Computed values

When tetragonal intermetallic CaLiGa3 (I-4m2) is calculated with GGA-PBEsol, the volume of the conventional unit cell is 190.0 Å³ and the number of atoms in the cell is 10. When orthorhombic strontium palladium platinum germanide Sr2PdPtGe6 (Amm2) is calculated with r²SCAN, the unit cell volume (Z = 2) is 413.1 Å³. We ran PBE+D3(BJ) on orthorhombic SSe3W2 (Pmn2_1) and found that its unit-cell volume is 231.2 Å³ and its number of formula units Z is 2. We ran OFR2 on orthorhombic intermetallic ZrAgInSn (Pmmm) and found that its volume of the unit cell (Z = 1) is 82.05 Å³ and its volume per atom is 20.51 Å³. When orthorhombic cesium nickel platinum oxide Cs4Ni3PtO8 (Amm2) is calculated with r²SCAN, the conventional cell volume is 721.6 Å³, the number of atoms in the cell is 32 and the volume per atom is 22.55 Å³. We ran PET-OMAD-S (machine-learned potential) on orthorhombic CdMg2SSe2 (Cmc2_1) and found that its conventional cell volume (24 atoms) is 613.8 Å³. When rhombohedral AlBSb2 (R3m) is calculated with DFT-LDA, the unit-cell volume (hexagonal axes) is 273.1 Å³ and the number of atoms in the cell is 12. We ran r²SCAN on orthorhombic zirconium zinc carbide Zr2ZnC (Cmcm) and found that its unit cell volume is 261.8 Å³, its number of atoms in the cell is 16 and its volume per atom is 16.36 Å³.